Calculated properties

Mg2IrPd in Fm-3m
functional: DFT (r2SCAN)
interband ε2 (3 eV): 7.6
interband ε2 (5 eV): 5.2

TaPdSe5 in Cmcm
functional: r²SCAN+rVV10
interband ε2 (0.5 eV): 26
interband ε2 (0.75 eV): 29
interband ε2 (1 eV): 23
interband ε2 (1.25 eV): 17
interband ε2 (1.5 eV): 15
interband ε2 (2 eV): 12